an InGaN2(010) [wurtzite (10-10)]/orthorhombic BiVO4(010) junction was studied in r²SCAN+rVV10, where its interface separation energy equals 1.18 J/m2, its smallest cross-interface atomic separation equals 2.14 Å and its interface dipole barrier equals -0.72 eV.
Within r²SCAN with spin–orbit coupling, Cu2HgSnSe2S2 (space group Fmm2) (remark: The undoped crystal's own electrons and holes change the coefficient by 10 μV/K or more up to 10¹⁹ per cm³ at 300 K, up to 10²⁰ at 600 K and up to 10²⁰ at 900 K, and the second set's often at heavier doping and lower temperature too. Those values, of which some even have their sign reversed, hang on the gap, and on giving electrons and holes the same relaxation time. r2SCAN usually makes a gap too narrow. HSE06 gives these bands a gap of 0.54 eV) is found to have a σaa/τ at zero doping and T = 300 K of 0.35 ×10¹⁸ per Ω m s, a σaa/τ at zero doping and T = 600 K of 1.6 ×10¹⁸ per Ω m s, a σaa/τ at zero doping and T = 900 K of 3.6 ×10¹⁸ per Ω m s, a conductivity-to-relaxation-time ratio (undoped, b direction, 300 K) of 0.36 ×10¹⁸ per Ω m s, a conductivity-to-relaxation-time ratio (undoped, b direction, 600 K) of 1.5 ×10¹⁸ per Ω m s and a conductivity-to-relaxation-time ratio (undoped, b direction, 900 K) of 3.4 ×10¹⁸ per Ω m s.
Within r²SCAN+U, O8S2V (space group P1, triclinic) is found to have an electron effective mass m* of 16.00 m₀.
the Ga-Al compound Ga2Al (space group C2/m, monoclinic) was studied in r2SCAN, where its formation enthalpy equals 0.07 eV/atom.
glassy Sb59Se18Te23 was studied in r²SCAN+rVV10 (remark: a learned potential made the glass), where its electronic dielectric constant equals 23.1 and its total static dielectric constant equals 54.7.
Within r²SCAN+rVV10, lanthanum iridium rhodium germanide (La2Ir3RhGe4) (space group P-4m2, tetragonal) is found to have a R(589 nm) of 50.57 %, an index of refraction n for 589 nm light of 2.580, an optical constant k at λ = 589 nm of 2.839, an index of refraction n for 193 nm light of 2.150 and an optical constant k at λ = 193 nm of 1.936.
a Ge(111)/trigonal La2O3(0001) junction was studied in r²SCAN+rVV10, where its interface separation energy equals 0.671 J/m2, its smallest cross-interface atomic separation equals 3.26 Å and its interface dipole barrier equals 0.326 eV.
Within r2SCAN, Li2Au5Cd (space group I4/mmm) is found to have a bare Drude plasma energy of 7.77 eV, a negative of the ratio of the real to the imaginary part of the permittivity at 633 nm of 2.5, a solar absorptivity of the opaque material of 20 %, a visible light transmittance of a 10 nm film of 44 %, a spectral extent of optical hyperbolicity of 0.00 eV and an average interband ε₂ between 800 and 2500 nm of 24.
AlGeHf2Si (space group Imm2, orthorhombic) was studied in BLYP, where its average volume per atom equals 18.3 Å³/atom.
Within r²SCAN+rVV10, C16H20O (space group P2_1, monoclinic) is found to have a m*_DOS (electrons) of 4.2 m₀, an effective conduction band density of states (300 K) of 2.2e+20 per cm³, an energy difference between the first and second conduction bands of 0.01 eV, a valence-band hole effective mass of 2.9 m₀, a DOS effective mass m*_DOS (holes) of 7.6 m₀ and an effective density of states in the valence band at 300 K of 5.2e+20 per cm³.
AlPS4 (space group I-4, tetragonal) was studied in r²SCAN+rVV10 (remark: doubtful), where its hole conductivity effective mass (directional harmonic mean) equals 0.925 m₀.
Within r2SCAN, the (211) face of cadmium vanadium oxide (CdVO3) (space group Pnma, orthorhombic) is found to have a γ_surf of 0.92 J/m2.
the Fe-Mn compound Fe3Mn2 (space group I4/mmm, tetragonal) was studied in PBEsol+DMFT, where its long-time d-shell moment in the paramagnet (maximum over sites) equals 1.590 μB and its largest unscreened (instantaneous) d-shell local moment equals 2.343 μB.
Mn2AlSi (space group I4/mmm) (spins alternating (110) planes) was studied in PBEsol, where its near-Fermi-level density of states (DOS, window half-width ≈ 0.4 eV) equals 0.936 states/eV per atom, its highest spin magnetic moment among all atomic sites equals 1.348 μB and its energy relative to the FM-initialized state equals 6.98 meV per Mn atom.
Pb4CuSe4I (space group P3m1) (wavelength: 248) was studied in HSE06, where its index of refraction at λ = 248 nm (HSE06) equals 1.44 and its double refraction at 248 nm calculated from HSE06 hybrid-functional bands equals 0.019.
scandium copper germanide (ScCuGe2) (space group Cmcm, orthorhombic) was studied in r2SCAN, where its Vzz at the Sc nucleus equals -0.80 ×10²¹ V/m², its η of the EFG at Sc equals 0.09, its modulus of the scandium nuclear quadrupole coupling e²Qq/h equals 4.26 MHz, its max. NQR freq. (Sc) equals 0.912 MHz, its Vzz at the Cu nucleus equals 1.65 ×10²¹ V/m² and its η of the EFG at Cu equals 0.46.
rhombohedral Sb (space group R-3m, rhombohedral) ((11-20) biaxial strain, ε = +1%) was studied in PBEsol+SOC, where its energy relative to the unstrained structure equals 1.489 meV atom⁻¹ and its direction-averaged in-plane stress σip (positive for tension) equals 0.811 GPa.
copper magnesium manganese oxide (Cu2MgMn3O8) (space group P4_332, cubic) was studied in r²SCAN+U, where its average volume per atom equals 10.2 Å³/atom.
Within r²SCAN with HSE06 band edges, a Zr-site vacancy in CaO8TeZr2 (space group Cmmm, orthorhombic) is found to have a (-/2-) double acceptor level above the valence band of 1.67 eV, a (-/2-) double acceptor level below the conduction band of 2.27 eV, a (2-/3-) triple acceptor level above the valence band of 2.54 eV, a (2-/3-) triple acceptor level below the conduction band of 1.39 eV, a (3-/4-) transition level above the valence band of 2.61 eV and a (3-/4-) transition level below the conduction band of 1.33 eV.
ScTaIr2 (space group Cmmm) was studied in rev-vdW-DF2, where its average volume per atom equals 16.2 Å³/atom.
Within r2SCAN, the Rh-Ir-Al compound Rh2IrAl (space group I4/mmm, tetragonal) is found to have an average Bader volume of Rh of 15.7 Å3, an average Bader volume of Ir of 18.6 Å3 and an average Bader volume of Al of 5.1 Å3.
Mg vacancy in LiMg2RuH7 (space group P63/mmc) was studied in HSE06, where its (0/2-) transition level above the valence band equals 2.85 eV and its (0/2-) transition level below the conduction band equals 1.70 eV.
PbS(111) covered by CaCd2As2(0001), lattice match 2 was studied in r²SCAN+rVV10 with HSE06 band edges, where its ΔEv (CaCd2As2 relative to PbS) equals 0.331 eV and its ΔEc (CaCd2As2 relative to PbS) equals 0.793 eV.
TaNb2Se4S2 (space group Cm) was studied in r²SCAN+rVV10, where its formation enthalpy equals -1.06 eV/atom.